{"formula": "La2Pd4AgGe3", "sg": "No. 115", "xc": "r²SCAN", "G [GPa]": 23.3, "Young's modulus E [GPa]": 65.4, "Poisson coefficient": 0.40, "ρ_calc [g/cm^3]": 8.62, "bulk modulus [GPa]": 113, "Ranganathan–Ostoja-Starzewski anisotropy index": 1.7}
{"formula": "YbPS4", "sg": "I41/acd", "xc": "HSE06", "maximum absolute site-projected moment within Yb spheres [Bohr magnetons]": 0.96}
{"formula": "Ag2BeSnS4", "sg": "No. 121", "xc": "a thermal average over PBEsol's bands (fitted to HSE06's, with spin-orbit coupling)", "electron conductivity mass m*c [m_e]": 0.25}
{"formula": "antifluorite magnesium stannide", "sg": "No. 225", "case": "N atom occupying a Sn lattice site (N(Sn)), Δμ at the growth limit of lowest defect ΔHf", "xc": "r²SCAN with HSE06 band edges", "E_form at the VBM (q = +1) [eV]": 2.81, "E_form at the VBM (q = 0) [eV]": 2.87, "E_form at the VBM (q = -1) [eV]": 3.19}
{"formula": "beryllium diphosphide", "sg": "No. 14", "case": "p-type conduction", "xc": "r²SCAN with spin–orbit coupling", "thermopower at 900 K for a doping level of 1e+18 cm⁻³ [μV/K]": 636, "thermopower at 900 K for a doping level of 1e+19 cm⁻³ [μV/K]": 446, "thermopower at 900 K for a doping level of 1e+20 cm⁻³ [μV/K]": 252, "thermopower at 900 K for a doping level of 1e+21 cm⁻³ [μV/K]": 91}
{"formula": "scandium vanadate", "sg": "No. 63", "case": "(010) slab, terminated by a half-occupied layer of Sc, with 2 O beneath, from the bulk band edges", "xc": "r²SCAN", "surface electron affinity χ [eV]": 5.44}
{"formula": "MgHg3Te4", "sg": "P-43m", "xc": "r²SCAN", "Poisson's ratio from the Hill-averaged bulk and shear moduli": 0.344, "polycrystalline longitudinal sound velocity [km/s]": 2.928, "speed of sound (shear waves, polycrystal) [km/s]": 1.429, "Debye temperature from elastic wave velocities [K]": 146.0}
{"formula": "IrSi2", "sg": "No. 64", "xc": "r²SCAN", "absorption cross section per unit volume of a small sphere in water from 400 to 700 nm [μm²/μm³]": 17, "absorption cross section per unit volume of a small sphere in water from 700 to 1350 nm [μm²/μm³]": 8.0}